Calculated properties

CrFe4B2Si (space group I4/mcm)
functional: PET-OMat-S (machine-learned potential)
unit-cell volume: 312.7 Å³
number of atoms in the cell: 32

Sc2CuGa3 (space group P3m1)
functional: r2SCAN meta-GGA
conventional cell volume: 103.1 Å³
number of formula units Z: 1

K2AgRhCl6 (space group Fm-3m)
functional: r2SCAN meta-GGA
cell volume (Z = 4): 990.9 Å³

BiCdO2Cl (space group P2_1/m)
functional: revPBE+D3
unit cell volume (10 atoms): 189.2 Å³

ordered Sn0.5Ge0.5 (space group P6_3mc)
functional: GFN1-xTB (tight binding)
conventional cell volume: 113.1 Å³
number of atoms in the cell: 4

Mg2Ni (space group C2/m)
functional: DFT-LDA
unit cell volume (6 atoms): 94.38 Å³

In2AsSb2P5 (space group I-4m2)
functional: DFT (PBEsol)
conventional cell volume: 470.6 Å³
number of formula units Z: 2
volume per atom: 23.53 Å³

CsSbS2 (space group R3m)
functional: DFT (PBEsol)
cell volume (hexagonal axes): 339.5 Å³
number of formula units Z: 3

α-quartz-type FePO4 (space group P3_121)
functional: r2SCAN+U
cell volume V: 248.9 Å³
number of atoms in the cell: 18

ordered CdS0.5Te0.5 (space group Pmn2_1)
functional: r2SCAN+D3(BJ)
unit cell volume (8 atoms): 235.1 Å³
volume per atom: 29.38 Å³

ordered Sn0.5Si0.5C (space group P3m1)
functional: PET-OMat-S (machine-learned potential)
conventional cell volume (12 atoms): 171.0 Å³

La3YbCu2O8 (space group P4mm)
functional: r2SCAN+U
volume of the unit cell (Z = 1): 192.1 Å³
volume per atom: 13.72 Å³

Cs2GeF6 (space group Fm-3m)
functional: r2SCAN meta-GGA
unit cell volume: 723.2 Å³
number of atoms in the cell: 36

Nb3PTe3 (space group P6_3/m)
functional: r2SCAN meta-GGA
volume of the unit cell (Z = 2): 332.4 Å³

CaMnO3 (space group Pnma)
functional: DFT (PBE)
remark: not the ground state
cell volume: 212.2 Å³
number of formula units Z: 4

MoPt (space group Pmma)
functional: HSE06 hybrid DFT
unit cell volume: 59.64 Å³
number of formula units Z: 2

Ni2Al6O11 (space group P1)
functional: r2SCAN+U
cell volume V: 704.5 Å³
number of atoms in the cell: 76

W4Mo3 (space group C2/m)
functional: MACE-MPA-0 (machine-learned potential)
volume of the conventional unit cell: 222.3 Å³
number of atoms in the cell: 14

CdSnAsP (space group I2_12_12_1)
functional: DFT-LDA
volume of the conventional unit cell: 411.1 Å³
number of formula units Z: 4
volume per atom: 25.69 Å³

SiGeO4 (space group P63mc)
functional: DFT-LDA
cell volume: 226.3 Å³
number of formula units Z: 2
volume per atom: 18.86 Å³

Nb3Ir (space group Pm-3n)
functional: r2SCAN meta-GGA
volume of the unit cell (Z = 2): 136.5 Å³
volume per atom: 17.06 Å³

Sc2MgPd (space group P4/mmm)
functional: r2SCAN meta-GGA
unit cell volume (Z = 1): 81.88 Å³

Tm6WO12 (space group R-3)
functional: r2SCAN+rVV10
unit cell volume (hexagonal axes): 722.8 Å³
number of formula units Z: 3
volume per atom: 12.68 Å³

Ti2In (space group I4/mmm)
functional: DFT (PBEsol)
volume of the conventional unit cell: 108.4 Å³
number of atoms in the cell: 6

LiHfZr2 (space group Pmm2)
functional: CHGNet 0.3.0 (machine-learned potential)
unit cell volume (Z = 1): 86.77 Å³

C49 HfGe2
functional: r2SCAN meta-GGA
cell volume (12 atoms): 212.5 Å³

Ge2BiSbTe5 (space group R3m)
functional: rev-vdW-DF2
volume of the conventional unit cell (hexagonal axes, 27 atoms): 844.0 Å³

Ba2SrZrAl2O9 (space group P-3m1)
functional: r2SCAN meta-GGA
cell volume (15 atoms): 188.8 Å³
volume per atom: 12.58 Å³

ordered In0.5Ga0.5S (space group R3m)
functional: SevenNet-l3i5+D3(BJ) (machine-learned potential)
cell volume V (hexagonal axes): 288.0 Å³
number of atoms in the cell: 12
volume per atom: 24.00 Å³

MgHg2Zn3O6 (space group C2)
functional: DFT (PBEsol)
volume of the conventional unit cell: 324.4 Å³
number of atoms in the cell: 24
volume per atom: 13.52 Å³

Y3LuO6 (space group R3)
functional: DFT (PBE)
cell volume V (hexagonal axes): 434.8 Å³
number of atoms in the cell: 30

In3Al4SbAs6 (space group Cm)
functional: DFT (PBEsol)
cell volume (28 atoms): 720.0 Å³